First-principles data

Task: estimate the r2SCAN+U result for PtVO4 [I41md].
Answer: magnetic moment 0.00 μB/formula unit

Q: What does r2SCAN meta-GGA give for Zr₂₇C₂₆ [Fm3̄m, cubic]?
A: The magnetic moment is 0.00 μB/formula unit.

Q: What does r2SCAN meta-GGA give for Rb2MnSe2O6 [R-3m]?
A: The magnetic moment is 0.00 μB/formula unit.

Task: estimate the HSE06 hybrid DFT result for AgCu₂MnSe₄ [Fmm2, orthorhombic] (remark: another spin order may be lower).
Answer: magnetic moment 2.0 μB/formula unit

Task: estimate the r2SCAN+rVV10 result for cesium hexachloropalladate(IV) [I4/mmm, tetragonal].
Answer: magnetic moment 0.00 μB/formula unit

Q: What does DFT (PBEsol) give for Ni₄Ag₅Cu [P4/mmm, tetragonal] (remark: another spin order may be lower)?
A: The magnetic moment is 0.89 μB/formula unit.

Task: estimate the r2SCAN meta-GGA result for HfMnB [P-62m] (remark: another spin order may be lower).
Answer: magnetic moment 1.77 μB/formula unit

Task: estimate the r2SCAN+rVV10 result for Mg₄Fe₃O₇ [R3̄m, rhombohedral] (remark: the magnetic order is undecided).
Answer: magnetic moment 12.00 μB/formula unit

Task: estimate the r2SCAN+rVV10 result for LaAgTeS [R3̄m, rhombohedral].
Answer: magnetic moment 0.00 μB/formula unit

Task: estimate the MS0 result for WCrIr6 [P4/mmm].
Answer: magnetic moment 2.02 μB/formula unit

Task: estimate the r2SCAN meta-GGA result for Fe₂Co₇Al₂B₈ [I4̄m2, tetragonal].
Answer: magnetic moment 4.79 μB/formula unit

Task: estimate the r2SCAN+U result for Li₄Mn₂Si₃O₁₀ [C2/c, monoclinic].
Answer: magnetic moment 0.00 μB/formula unit

Q: What does r2SCAN meta-GGA give for Tl₂ThCl₆ [Fm3̄m, cubic]?
A: The magnetic moment is 0.00 μB/formula unit.

Q: What does r2SCAN meta-GGA give for CeZrPd4Si4 [P4/mmm]?
A: The magnetic moment is 0.00 μB/formula unit.

Task: estimate the r2SCAN meta-GGA result for TiTc₂Te [Fm3̄m, cubic].
Answer: magnetic moment 0.00 μB/formula unit

Q: What does rev-vdW-DF2 give for Li2ThSe3 [R3]?
A: The magnetic moment is 0.00 μB/formula unit.

Q: What does r2SCAN meta-GGA give for NaLi₂Ca₃Mg₃SbAs₂Te₃ [P31m, trigonal]?
A: The magnetic moment is 0.00 μB/formula unit.

Task: estimate the r2SCAN+rVV10 result for K5Br7 [C2/m].
Answer: magnetic moment 0.00 μB/formula unit

Task: estimate the r2SCAN meta-GGA result for CdGa₂GeN₄ [I4̄2m, tetragonal].
Answer: magnetic moment 0.00 μB/formula unit

Task: estimate the r2SCAN meta-GGA result for PbY₃N₂ [P6₃/mmc, hexagonal].
Answer: magnetic moment 0.00 μB/formula unit

Task: estimate the DFT-LDA result for Pb2CoZnS4 [P4/mmm] (remark: doubtful; another spin order may be lower).
Answer: magnetic moment 1.61 μB/formula unit

Task: estimate the r2SCAN meta-GGA result for Ba₃ZnCrO₆ [R3̄c, rhombohedral].
Answer: magnetic moment 0.00 μB/formula unit

Task: estimate the DFT (PBEsol) result for Mn₇FeNi₈ [Fmmm, orthorhombic] (remark: another spin order may be lower).
Answer: magnetic moment 34.27 μB/formula unit

Q: What does r2SCAN+U give for Li₂CoOF₃ [P4₁, tetragonal]?
A: The magnetic moment is 0.00 μB/formula unit.